Calculated properties

When trigonal CdIn3AsSe4 (space group P3m1, No. 156) is calculated with HSE06, the least vertical distance from the electrons' band to the next, near its edge, in HSE06, up to 5 eV is 1.25 eV. When orthorhombic MoOF3 (molybdenum oxide trifluoride) (space group Cmcm, No. 63) is calculated with HSE06 (remark: without spin-orbit coupling), the least vertical distance from the electrons' band to the next, near its edge, in HSE06, up to 5 eV is 0.31 eV.